Simulation summary

* monoclinic AgBiSn2Se4 in P2/m, monoclinic: r2SCAN+rVV10 elastic constant (C11) 95.0 GPa, elastic constant (C12) 41.5 GPa, elastic constant (C13) 49.5 GPa, elastic constant (C22) 89.3 GPa, elastic constant (C23) 51.1 GPa, elastic constant (C33) 80.1 GPa
* tetragonal SrLaRh5As2 in P4/mmm, tetragonal: r²SCAN states at the Fermi level per eV per atom of its element (Sr 4d) 0.096, states at the Fermi level per eV per atom of its element (La 5d) 0.18, states at the Fermi level per eV per atom of its element (La 4f) 0.020, states at the Fermi level per eV per atom of its element (Rh 4d) 0.58, states at the Fermi level per eV per atom of its element (As 4s) 0.025, states at the Fermi level per eV per atom of its element (As 4p) 0.17
* monoclinic Y3CoTe in P2_1/m, monoclinic: r2SCAN+rVV10 calculated band gap with spin-orbit coupling 0.00 eV
* CaSi2B2O8 in P-1: r²SCAN isochoric specific heat at 298 K 0.741 J/(g K)
* orthorhombic ordered ScSb0.25As0.75 in Cmmm, orthorhombic: r²SCAN bulk modulus 86 GPa
* hexagonal Y8CoIn3 in P6_3mc, hexagonal, Va(Y) (q = 0) center (site 2 of 4), 24-atom supercell, referenced to the pure elements: HSE (remark: doubtful: it includes the strain energy of another functional's geometry) formation energy 2.4 eV
* Bi(SeO3)Cl in P212121: r²SCAN rms displacement at 298 K (Bi, a) 0.119 Å, rms displacement at 298 K (Bi, b) 0.102 Å, rms displacement at 298 K (Bi, c) 0.099 Å, rms displacement at 298 K (Se, a) 0.119 Å, rms displacement at 298 K (Se, b) 0.099 Å, rms displacement at 298 K (Se, c) 0.107 Å
* cubic KGa2F6 in Fm-3m, cubic: r²SCAN least plasma energy over polarisations 3.62 eV, ratio of the second-greatest to the greatest of the three principal plasma energies 1, share of sunlight that a flat surface absorbs 27 %, transmittance of daylight through a film 10 nm thick 98 %, plasmonic quality −ε1/ε2 at 633 nm 7.10, reflectance at 633 nm 87 %
* triclinic C3BiH9 in P-1, triclinic: HSE calculated band gap 4.5 eV
* monoclinic TiIrO4 in Pc, monoclinic: r²SCAN gap slope with pressure -3.2 meV/GPa, calculated gap slope with log volume 0.82 eV, calculated least direct gap slope with log volume 0.50 eV, log moment slope with log volume 0.79, hydrostatic bulk modulus 257 GPa
* Rh2FeSn in I4/mmm: r²SCAN reflectance (450 nm) 58 %, reflectance (550 nm) 58 %, reflectance (633 nm) 52 %, reflectance (650 nm) 52 %
* monoclinic Ba(N3)2 in P2_1/m, monoclinic, Va(N) center, on the 2e position, fractional coordinates 0.78, 0.25, 0.58: r2SCAN with HSE06 band edges (remark: From another starting structure this defect rearranged the whole cell, so a lower form exists, its energies are upper limits, and its levels may be wrong) zero phonon line (hole capture at charge 0) 3.42 eV, relaxation energy (hole capture at charge 0) 1.32 eV, mean phonon energy (hole capture at charge 0) 156 meV, classical barrier to nonradiative capture (hole capture at charge 0) 0.84 eV, emission peak if radiative (hole capture at charge 0) 2.10 eV
* orthorhombic CsMnZrSe3 in Cmcm, orthorhombic: r2SCAN+rVV10 spin polarisation of current -100 %
* trigonal CsMgRuCl6 in P312, trigonal: r2SCAN+rVV10 mean Bader basin volume (Cs) 38.5 Å³, mean Bader basin volume (Mg) 5.4 Å³, mean Bader basin volume (Ru) 13.4 Å³, mean Bader basin volume (Cl) 30.2 Å³
* Sc6Rh5Ga in Immm: r²SCAN states at the Fermi level per eV per atom of its element (Sc 3d) 0.34, states at the Fermi level per eV per atom of its element (Rh 4d) 0.34, states at the Fermi level per eV per atom of its element (Ga 4s) 0.094, states at the Fermi level per eV per atom of its element (Ga 4p) 0.44
* monoclinic CoPd3Ge4 in Pm, monoclinic: r²SCAN electrons per atom (filled shells, Pd 4d) 9.2, band centre from the Fermi level (filled shells, Pd 4d) -4.04 eV, electrons per atom (filled shells, Co 3d) 8.0, band centre from the Fermi level (filled shells, Co 3d) -2.05 eV, electrons per atom (filled shells, Ge 4s) 1.5, band centre from the Fermi level (filled shells, Ge 4s) -8.99 eV